Computed values

formula & space group & system & theory & density of states N(E) averaged over approximately E$_F$ ± 0.2 eV [states/eV per atom] \\
\hline
TiMo & Amm2 & - & HSE06 & 0.667 \\
Ir$_3$Al$_3$Si & R$\bar{3}$m & lattice parameters set to Co$_3$Al$_3$Si values & PBEsol+SOC & 0.355 \\